First-principles data

* D03 TaW3(111) surface: DFT-r2SCAN surface energy 3.81 J/m^2
* molysite (FeCl3) (R-3), (10-17) surface, ending in Cl over Fe: r2SCAN+U+rVV10 surface energy 0.22 J/m^2
* monoclinic Pb4Sn2TaSbO13(11-1) surface (C2): DFT-r2SCAN (remark: may be polar) surface energy 1.03 J/m^2
* monoclinic Cu7AuGa8O16(120) surface (C2/m): DFT-r2SCAN surface energy 0.85 J/m^2
* orthorhombic MnIrSi(201) surface (Pnma): DFT-r2SCAN surface energy 1.99 J/m^2
* trigonal Fe2Ga3(10-10) surface (P-3m1), terminated by a half layer of Ga, with FeGa beneath: DFT-r2SCAN surface energy 1.43 J/m^2
* cubic Dy4CoAl(110) surface (F-43m): DFT-r2SCAN surface energy 1.27 J/m^2
* triclinic CsSnS3(010) surface (P-1): DFT-r2SCAN surface energy 0.10 J/m^2
* monoclinic Sc3ThZrCN4(101) surface (Cm): DFT-r2SCAN surface energy 1.29 J/m^2
* gamma-Si3N4(210) surface (Fd-3m): r2SCAN+rVV10 (remark: may be polar) surface energy 3.56 J/m^2; vs measured: Si3N4 (phase not stated): mean surface energy = 1.8 J/m² (powder, clean, not oxidised)
* tetragonal MgZrZn2(110) surface (P4/mmm), 10.9 Å film: OFR2 (remark: doubtful: it includes the strain energy of another functional's geometry) surface energy 1.33 J/m^2
* zinc-blende CuCl(331) surface: DFT-r2SCAN (remark: perhaps lowered by a distortion) surface energy 0.13 J/m^2